## AgAuSe2 (C2/m, no. 12)
r2SCAN meta-GGA results
states at Fermi level with spin-orbit coupling: 0.13 per eV per atom